r²SCANh gives γ-BLiO₂ a high-frequency dielectric constant ε_∞ of 2.77, a lowest optical phonon frequency at Γ of 311 cm^-1 and an ω_max(Γ) with LO–TO splitting of 1231 cm^-1.

r²SCAN and HSE06 predicts that Co₂CrS₄ in Imma, no. 74 has a high-frequency dielectric constant ε_∞ of 9.65, an ε_ion of 2.17, a real part of the refractive index of 3.11, an optical birefringence of 0.145, a reflectance in the transparent region below the gap of 0.263 and an electronic dipole polarizability of 20.2 Å³ per formula unit.

r²SCAN and HSE06 predicts that CuAs2O4 in P42/mbc has a high-frequency dielectric constant ε_∞ of 3.58, an ε_ion of 3.63, a real part of the refractive index of 1.89, an optical birefringence of 0.201, a reflectance in the transparent region below the gap of 0.095 and an electronic dipole polarizability of 11.5 Å³ per formula unit. Measurements on it find a refractive index of 2.12 (trippkeite, at 589 nm, along c).

HSE06 hybrid DFT predicts that Cu₃Se₃TaTe in R3m, no. 160 has a high-frequency dielectric constant ε_∞ of 6.37, a real part of the refractive index of 2.52, an optical birefringence of 0.047, a reflectance in the transparent region below the gap of 0.187 and an electronic dipole polarizability of 29.0 Å³ per formula unit.

r²SCAN and r²SCAN+rVV10 gives AgI₃Tl₂ in R3̄, no. 148 a high-frequency dielectric constant ε_∞ of 6.30, an ε_ion of 12.9, a real part of the refractive index of 2.51, an optical birefringence of 0.031, a reflectance in the transparent region below the gap of 0.185 and an electronic dipole polarizability of 31.4 Å³ per formula unit.

HSE06 hybrid DFT predicts that MoTe4Br in P-1 has a high-frequency dielectric constant ε_∞ of 9.74, a real part of the refractive index of 3.12, an optical birefringence of 0.663, a reflectance in the transparent region below the gap of 0.265 and an electronic dipole polarizability of 32.6 Å³ per formula unit.

r²SCAN and r²SCAN+rVV10 predicts that HgCdTe2 in P-4m2 has a high-frequency dielectric constant ε_∞ of 10.7, an ε_ion of 6.13, a real part of the refractive index of 3.28, an optical birefringence of 0.037, a reflectance in the transparent region below the gap of 0.283 and an electronic dipole polarizability of 25.3 Å³ per formula unit.

r2SCAN meta-GGA gives F₄SrZn in Cmc2₁, no. 36 a high-frequency dielectric constant ε_∞ of 2.30.

r²SCAN and r²SCAN+rVV10 predicts that AgHg2AlSe4 in I-42m has a high-frequency dielectric constant ε_∞ of 8.96, a real part of the refractive index of 2.99, an optical birefringence of 0.009, a reflectance in the transparent region below the gap of 0.249, an electronic dipole polarizability of 36.8 Å³ per formula unit and a maximum polar LO phonon wavenumber of 361 cm^-1.

r2SCAN meta-GGA predicts that geikielite (MgO₃Ti) in R3̄, no. 148 has a high-frequency dielectric constant ε_∞ of 4.38, an ε_ion of 13.6, a real part of the refractive index of 2.09, an optical birefringence of 0.271, a reflectance in the transparent region below the gap of 0.125 and an electronic dipole polarizability of 6.47 Å³ per formula unit. In experiments on MgO3Ti (R-3), the refractive index is 2.19 (geikielite (hexagonal), mean index).